Formula, Symmetry, Case, Theory, Remark, Result
Hf3Zr2Se6Te4, "P3m1, no. 156", "vanadium substitutional on Zr (site 1 of 2), 1/6 substitution", TASK, -, density of states within about 0.4 eV of the Fermi energy 0.154 states/eV per atom; spin polarisation of the electronic states near the Fermi level 36.92 %; net μ_spin per cell 1.732 μ_B; largest local spin magnetic moment μ_spin 2.194 μ_B
zirconium titanium nitride (Zr2Ti5N7), "R-3m, no. 166", "Pb substitutional on Ti (PbTi) (site 3 of 3), 6.67% Pb-doped", HISS, "doubtful: the cells may differ in a second way, such as a distortion that only some of them made, so their differences needn't come from the stated change", density of states within about 0.4 eV of the Fermi energy 0.192 states/eV per atom
CrMoB3, Amm2, 1 + 1 superlattice, MS-B86bl, -, density of states within about 0.4 eV of the Fermi energy 0.445 states/eV per atom; spin polarisation of the electronic states near the Fermi level 22.16 %; largest local spin magnetic moment μ_spin 1.793 μ_B
YNi7Al4 intermetallic, "Pm, no. 6", -, DFT (LDA), -, density of states within about 0.4 eV of the Fermi energy 0.493 states/eV per atom
CaPd4Sn2 intermetallic, "I4/mcm, no. 140", "Cd substitutional on Pd (CdPd), 1/16 substitution", DFT-PBEsol, -, density of states within about 0.4 eV of the Fermi energy 0.413 states/eV per atom
Ba3Zn11, Immm, -, SG4, -, density of states within about 0.4 eV of the Fermi energy 0.481 states/eV per atom
BaLaZn3In intermetallic, "P3m1, no. 156", -, DFT-PBEsol, -, density of states within about 0.4 eV of the Fermi energy 0.728 states/eV per atom; arithmetic mean of the Voigt and Reuss shear moduli 16.47 GPa; Hill-averaged Young's modulus 43.47 GPa; highest Γ-point phonon frequency of the simulation cell 169.0 1/cm; ν_H 0.320; polycrystalline P-wave velocity 3.146 km s⁻¹
Zr2Ta2WC5, C2/m, "Ti substituting for Zr, 1 in 6", HSEsol+SOC, -, density of states within about 0.4 eV of the Fermi energy 0.190 states/eV per atom
Sc2TaCo3, P4/mmm, -, hybrid DFT (HSE06), doubtful: the cell isn't fully relaxed, density of states within about 0.4 eV of the Fermi energy 0.369 states/eV per atom; spin polarisation of the electronic states near the Fermi level 51.70 %; largest local spin magnetic moment μ_spin 1.654 μ_B
strontium iridium cobalt silicide (Sr2IrCoSi2), "P-4m2, no. 115", "neutral Ar interstitial defect (Ar_i), calculated in a cell of 24 atoms", DFT (r2SCAN), -, density of states within about 0.4 eV of the Fermi energy 0.468 states/eV per atom
nickel palladium tin antimonide (Ni6Pd2Sn3Sb), "Pmm2, no. 25", -, vdW-DF-cx, -, density of states within about 0.4 eV of the Fermi energy 0.647 states/eV per atom
MoReS2Te2, "Cm, no. 8", [001]–[010] shear strain: +1.2%, optB88-vdW, -, density of states within about 0.4 eV of the Fermi energy 0.268 states/eV per atom
Mg2RuPt9 intermetallic, "P4/mmm, no. 123", "neutral missing Mg atom (VMg), calculated in a cell of 24 atoms", DFT-PBEsol, -, density of states within about 0.4 eV of the Fermi energy 1.018 states/eV per atom
Sc2CoAl8 intermetallic, "P4/mmm, no. 123", -, DFT-PBEsol, -, density of states within about 0.4 eV of the Fermi energy 0.339 states/eV per atom; arithmetic mean of the Voigt and Reuss shear moduli 74.19 GPa; Hill-averaged Young's modulus 178.5 GPa; elastic tensor component C11 205.7 GPa; elastic tensor component C12 45.18 GPa; elastic tensor component C13 49.86 GPa
Ti2Pt2SiGe, P21/m, at 8 GPa, r²SCAN+SOC, "doubtful: the average over energy may be far from the value at the Fermi level itself, and can even change the other way", density of states within about 0.4 eV of the Fermi energy 0.370 states/eV per atom
B2 RuAl, Pm-3m, "W substituting for Ru, 1 in 32", hybrid DFT (HSE06), -, density of states within about 0.4 eV of the Fermi energy 0.535 states/eV per atom
YAlSn2 intermetallic, "P4/mmm, no. 123", "neutral Al-on-Sn antisite (AlSn), calculated in a cell of 32 atoms", DFT-PBEsol, -, density of states within about 0.4 eV of the Fermi energy 0.477 states/eV per atom
zirconium vanadium telluride (Zr3VTe8), "R-3m, no. 166", -, DFT (LDA), -, density of states within about 0.4 eV of the Fermi energy 0.506 states/eV per atom; spin polarisation of the electronic states near the Fermi level 40.67 %; largest local spin magnetic moment μ_spin 1.681 μ_B
WMoRuNi intermetallic, "P-1, no. 2", -, DFT (LDA), -, density of states within about 0.4 eV of the Fermi energy 0.666 states/eV per atom
vanadium molybdenum germanide (VMoGe4), "C2/m, no. 12", -, DFT-PBEsol, -, density of states within about 0.4 eV of the Fermi energy 0.382 states/eV per atom; arithmetic mean of the Voigt and Reuss shear moduli 128.5 GPa; Hill-averaged Young's modulus 305.5 GPa; highest Γ-point phonon frequency of the simulation cell 277.2 1/cm; ν_H 0.188; polycrystalline P-wave velocity 6.346 km s⁻¹
aluminum zirconium carbide (Al4Zr2C5), "R-3m, no. 166", -, DFT (r2SCAN), -, density of states within about 0.4 eV of the Fermi energy 0.150 states/eV per atom
titanium tin tantalum sulfide (TiSn2TaS8), -, isolated sheet, rev-vdW-DF2, -, density of states within about 0.4 eV of the Fermi energy 0.244 states/eV per atom
titanium copper sulfide (TiCu3S4), "I-42m, no. 121", "neutral missing Ti atom (VTi), calculated in a cell of 32 atoms", hybrid DFT (HSE06), -, density of states within about 0.4 eV of the Fermi energy 0.546 states/eV per atom
Zr3Te2, I4/mmm, "neutral Zr vacancy (13-fold site), 25-atom cell", rVV10, -, density of states within about 0.4 eV of the Fermi energy 0.832 states/eV per atom
Ti2MoWGe4Si4, C222, -, LAK, -, density of states within about 0.4 eV of the Fermi energy 0.316 states/eV per atom
Ni3PdCd8 intermetallic, "Pm-3m, no. 221", -, LDA (VWN), doubtful, density of states within about 0.4 eV of the Fermi energy 0.452 states/eV per atom
palladium vanadium germanide (PdV7Ge4), "P-3m1, no. 164", -, hybrid DFT (HSE06), -, density of states within about 0.4 eV of the Fermi energy 0.676 states/eV per atom
Ba2Bi intermetallic, "I4/mmm, no. 139", -, DFT-PBEsol, -, density of states within about 0.4 eV of the Fermi energy 0.725 states/eV per atom
Ti5Ru6 intermetallic, "Immm, no. 71", "(100) biaxial strain, ε = +2%", WC, -, density of states within about 0.4 eV of the Fermi energy 0.732 states/eV per atom
SrTiSn3, P63/mmc, -, hybrid DFT (HSE06), -, density of states within about 0.4 eV of the Fermi energy 0.507 states/eV per atom
TaCr2, Fd-3m, "Ru substituting for Cr, 1 in 16", DFT-PBEsol, -, density of states within about 0.4 eV of the Fermi energy 1.125 states/eV per atom
VPdNi6 intermetallic, "P4/mmm, no. 123", "neutral Ni-on-Pd antisite (Ni_Pd), calculated in a cell of 32 atoms", optPBE-vdW, -, density of states within about 0.4 eV of the Fermi energy 1.425 states/eV per atom; spin polarisation of the electronic states near the Fermi level -4.82 %; net μ_spin per cell 1.076 μ_B; largest local spin magnetic moment μ_spin 0.133 μ_B